DFT results

Within r²SCAN+rVV10, C12H10Cu3N36O2 (P-1) is found to have a total spin moment of 1.00 μB/formula unit.
intermetallic Ra2Pd2CuTl (Cm) was studied in DFT-r2SCAN, where its total spin moment equals 0.00 μB/formula unit.
Within DFT-r2SCAN, Cd2MnTe3 (cadmium manganese telluride) (P63mc) (remark: not the ground state) is found to have a total spin moment of 5.00 μB/formula unit.
Mn6GaSnC2 (manganese gallium tin carbide) (P4/mmm) was studied in DFT-r2SCAN, where its total spin moment equals 0.04 μB/formula unit.
intermetallic Co3Ni2 (R-3m) was studied in DFT-r2SCAN, where its total spin moment equals 6.95 μB/formula unit.
Within DFT-r2SCAN, Zr2VN3 (Immm) (remark: other calculations of this phase find no net moment) is found to have a total spin moment of 1.99 μB/formula unit.
Heusler Co2MnGa (Fm-3m) was studied in DFT-PBEsol, where its total spin moment equals 4.08 μB/formula unit.
Within r²SCAN+D4, C1 Cl4 (I-43m) is found to have a total spin moment of 0.00 μB/formula unit.
Ni7Pt2B8 (nickel platinum boride) (C2/m) was studied in DFT-r2SCAN, where its total spin moment equals 0.00 μB/formula unit.
Within r²SCAN+U, MgCoO2 (magnesium cobalt oxide) (Fd-3m) is found to have a total spin moment of 3.0 μB/formula unit.
Within DFT-PBEsol, CaCrBr6 (calcium chromium bromide) (R-3) (remark: another spin order may be lower) is found to have a total spin moment of 2.00 μB/formula unit.
Within DFT-PBEsol, Co5Pt3Ge4 (Pm) (remark: another spin order may be lower) is found to have a total spin moment of 3.50 μB/formula unit.
Within r²SCAN+rVV10, As1 La3 P2 (P-3m1) is found to have a total spin moment of 0.00 μB/formula unit.
Rb4TiO4 (P-1) was studied in r²SCANh, where its total spin moment equals 0.00 μB/formula unit.
LiFeCl4 (I-4) was studied in HSE03 (remark: another spin order may be lower), where its total spin moment equals 5.00 μB/formula unit.
S5 Te1 W3 (P321) was studied in r²SCAN+rVV10, where its total spin moment equals 0.00 μB/formula unit.
intermetallic VRh6Sn (P4/mmm) was studied in DFT-r2SCAN, where its total spin moment equals 0.00 μB/formula unit.
Within DFT-r2SCAN, intermetallic ScRhCu2 (P42/mmc) is found to have a total spin moment of 0.00 μB/formula unit.
Ag4Mo5O17 (silver molybdenum oxide) (P-1) was studied in DFT-HSE06, where its total spin moment equals 0.00 μB/formula unit.
Al2NbO5 (aluminum niobium oxide) (P21/c) was studied in r²SCAN+rVV10, where its total spin moment equals 0.00 μB/formula unit.
Sb1 Se2 Tl1 (R-3m) was studied in DFT-r2SCAN, where its total spin moment equals 0.00 μB/formula unit.
Within WC, MgTiVO4 (magnesium titanium vanadium oxide) (Cm) (remark: not the ground state) is found to have a total spin moment of 2.31 μB/formula unit.
Within r²SCAN+rVV10, chalcopyrite CuGaTe2 (I-42d) is found to have a total spin moment of 0.00 μB/formula unit.
AgAl(CO3)(OH)2 (Imma) was studied in r²SCAN+rVV10, where its total spin moment equals 0.00 μB/formula unit.